DFT results

1. Ga₂Lu (Imma, no. 74): DFT-r2SCAN density 9.18 g/cc, decomposition energy (negative if stable) -22 meV/atom, cohesive energy Ec 3.97 eV atom⁻¹, total DOS at the Fermi energy 0.43 per eV per atom
2. GaTlO₂ (Ima2, no. 46): DFT-r2SCAN density 8.09 g/cc, decomposition energy (negative if stable) -17 meV/atom, cohesive energy Ec 4.22 eV atom⁻¹
3. LuTlS₂ (R3̄m, no. 166): r2SCAN+rVV10 density 7.45 g/cc
4. SnPtPa (F4̄3m, no. 216): DFT-r2SCAN density 12.15 g/cc, cohesive energy Ec 5.97 eV atom⁻¹, total DOS at the Fermi energy 0.359 per eV per atom
5. S₂I₂ (Aea2, no. 41): DFT-r2SCAN density 3.18 g/cc, cohesive energy Ec 2.01 eV atom⁻¹
6. Ni₃LaO₄ (Pm3̄n, no. 223): DFT-PBE density 6.89 g/cc, decomposition energy (negative if stable) 91 meV/atom, cohesive energy Ec 5.37 eV atom⁻¹, total DOS at the Fermi energy 0.37 per eV per atom
7. PNH3Cl3 (P-1): r2SCAN+D4 density 1.77 g/cc, decomposition energy (negative if stable) 137 meV/atom
8. gallium trichloride (C2/m, no. 12): r2SCAN+D4 density 2.51 g/cc, decomposition energy (negative if stable) -255 meV/atom [experiment: GaCl3 (phase not stated): density = 2.47 g/cm³ (298 K)]